Calculated properties

crystal & theory & remark & result \\
\hline
Mg(0001) deposited on orthorhombic SrZrO3(001) & r2SCAN+rVV10 & this method failed a lab check: work of separation & work of separation (WoS) 0.909 J/m^2 \\
LuPd(110) deposited on SrGa4(101) & r2SCAN+rVV10 & - & work of separation (WoS) 2.19 J/m^2; shortest interatomic distance across the interface 2.47 Å; contact potential difference -0.95 eV \\
hexagonal MoS2(0001) deposited on tetragonal GeO2(110) & r2SCAN+rVV10 & - & work of separation (WoS) 0.355 J/m^2; shortest interatomic distance across the interface 3.03 Å; interfacial dipole -0.0838 eV \\
RbSmS2(10-11) deposited on PrSF(001) & r2SCAN+rVV10 & - & work of separation (WoS) 0.42 J/m^2; shortest interatomic distance across the interface 2.90 Å; interfacial dipole -1.75 eV \\
MgO(100) deposited on Al5C3N(0001) & r2SCAN+rVV10 & - & work of separation (WoS) 1.01 J/m^2; shortest interatomic distance across the interface 2.02 Å; interfacial dipole -1.16 eV \\
YCuO2(10-10) deposited on AgAlS2(103) & r2SCAN+rVV10 & - & work of separation (WoS) 1.45 J/m^2; shortest interatomic distance across the interface 1.72 Å; interfacial dipole -1.91 eV \\
Ti4O5(101) deposited on MoSe2(0001) & r2SCAN+rVV10 & this method failed a lab check: work of separation & work of separation (WoS) 1.30 J/m^2 \\
Pn-3m Ag2O(100) on P-3m1 Sm2O2S(0001) & r2SCAN+rVV10 & - & work of separation (WoS) 1.02 J/m^2; shortest interatomic distance across the interface 2.19 Å; interfacial dipole 0.09 eV \\
NbSb2(20-1) deposited on Ir4Si5(001) & r2SCAN+rVV10 & - & work of separation (WoS) 1.66 J/m^2; shortest interatomic distance across the interface 2.49 Å; contact potential difference 0.60 eV \\
TeO2(100) deposited on Cs2TeCl6(100) & r2SCAN+rVV10 & - & work of separation (WoS) 0.330 J/m^2; shortest interatomic distance across the interface 2.91 Å; interfacial dipole 0.0554 eV \\
F-43m SiC(110) on Pnma CaSc2O4(100), fit 2 & r2SCAN+rVV10 & - & work of separation (WoS) 1.30 J/m^2; shortest interatomic distance across the interface 1.70 Å; interfacial dipole 2.39 eV \\
AuSn(10-10) deposited on BaZnO2(10-10) & r2SCAN+rVV10 & this method failed a lab check: work of separation & work of separation (WoS) 1.16 J/m^2 \\
P4/nmm ZrSiSe(001) on I4/mcm Fe2B(001) & r2SCAN+rVV10 & - & work of separation (WoS) 1.72 J/m^2; shortest interatomic distance across the interface 2.65 Å; contact potential difference 0.127 eV \\
cubic CdS(111)A deposited on Bi2Te2S(0001) & r2SCAN+rVV10 & - & work of separation (WoS) 0.357 J/m^2; shortest interatomic distance across the interface 3.17 Å; interfacial dipole 0.562 eV \\
film of In(101) on B-terminated ScB2(11−21) & r2SCAN+rVV10 & - & interfacial cleavage energy 1.90 J/m^2; W_adh (upper limit 2 × metal surface energy) 1.03 J/m^2; wetting angle θ 0 degrees; metal–substrate distance 1.87 Å \\
TiSe2(0001) deposited on CoCr2O4(111) & r2SCAN+rVV10 & this method failed a lab check: work of separation & work of separation (WoS) 0.41 J/m^2 \\
Pd7Se4(010) deposited on CaS(100) & r2SCAN+rVV10 & this method failed a lab check: work of separation & work of separation (WoS) 0.942 J/m^2 \\
NbSe2(0001) deposited on CuGaO2(01-12) & r2SCAN+rVV10 & this method failed a lab check: work of separation & work of separation (WoS) 0.54 J/m^2 \\
P-6m2 WC(10-10) on 4H SiC(10-10) & r2SCAN+rVV10 & this method failed a lab check: work of separation & work of separation (WoS) 3.41 J/m^2 \\
Sr2Ge(001) deposited on MgSe(100) & r2SCAN+rVV10 & - & work of separation (WoS) 0.74 J/m^2; shortest interatomic distance across the interface 2.61 Å; interfacial dipole -0.57 eV \\
Mg(0001) deposited on PdCoO2(01-12) & r2SCAN+rVV10 & - & work of separation (WoS) 2.53 J/m^2; shortest interatomic distance across the interface 1.99 Å; contact potential difference -1.24 eV \\
Mg(10-10) deposited on MnTe(10-10), lattice match 3 & r2SCAN+rVV10 & this method failed a lab check: work of separation & work of separation (WoS) 0.607 J/m^2 \\
film of Ba(110) on WC-terminated W2C(110) & r2SCAN+rVV10 & - & interfacial cleavage energy 2.43 J/m^2; W_adh (upper limit 2 × metal surface energy) 0.80 J/m^2; wetting angle θ 0 degrees; metal–substrate distance 1.88 Å \\
BaO2H2(10-1) deposited on PbI2(0001) [4H polytype] & r2SCAN+rVV10 & - & work of separation (WoS) 0.344 J/m^2; shortest interatomic distance across the interface 2.25 Å; interfacial dipole -1.51 eV \\
film of Co(0001) on SnO(001) & r2SCAN+rVV10 & this method failed its lab check & interfacial cleavage energy 1.53 J/m^2; W_adh (upper limit 2 × metal surface energy) 1.53 J/m^2; wetting angle θ 114 degrees \\
hexagonal GaN(10-10) deposited on ScAlN2(010) [wurtzite (10-10)] & r2SCAN+rVV10 & - & work of separation (WoS) 3.93 J/m^2; shortest interatomic distance across the interface 1.99 Å; interfacial dipole 2.36 eV \\
film of Cu(111) on tetragonal zirconia-structured HfO2(101) & r2SCAN+rVV10 & this method failed a lab check: a work of adhesion's change between two substrates & interfacial cleavage energy 0.90 J/m^2; W_adh (upper limit 2 × metal surface energy) 0.90 J/m^2; wetting angle θ 121 degrees \\
C2/c CaGa4O7(110) on R-3m Ba3As2O8(0001) & r2SCAN+rVV10 & - & work of separation (WoS) 0.975 J/m^2; shortest interatomic distance across the interface 1.87 Å; interfacial dipole 1.95 eV \\
YSF(10-10) deposited on rhombohedral BaTiO3(11-20) & r2SCAN+rVV10 & - & work of separation (WoS) 1.18 J/m^2; shortest interatomic distance across the interface 1.92 Å; interfacial dipole 1.68 eV \\
Ni3Sn4(20-1) deposited on LaOS(111) & r2SCAN+rVV10 & this method failed a lab check: work of separation & work of separation (WoS) 1.13 J/m^2 \\
Pm-3m TiRe(110) on Cmcm Pd3S(001) & r2SCAN+rVV10 & - & work of separation (WoS) 4.15 J/m^2; shortest interatomic distance across the interface 2.27 Å; contact potential difference -0.60 eV \\
SrS(100) deposited on MgWO4(010) & r2SCAN+rVV10 & - & work of separation (WoS) 0.46 J/m^2; shortest interatomic distance across the interface 2.63 Å; interfacial dipole -0.15 eV \\